First-principles data

Q: What does r²SCAN give for Al2Ga2Hf3 (Immm)?
A: The ρ × λ (worst axis) is 51.1 ×10⁻¹⁶ Ω m².

Q: What does r²SCAN give for ZnIr2LaCa (Imm2)?
A: The ρ × λ (worst axis) is 27.9 ×10⁻¹⁶ Ω m².

Task: estimate the r²SCAN result for IrZr5 (C2/m).
Answer: ρ × λ (worst axis) 17.3 ×10⁻¹⁶ Ω m²

Task: estimate the r²SCAN result for Ti2MoRu (P4/mmm).
Answer: ρ × λ (worst axis) 6.71 ×10⁻¹⁶ Ω m²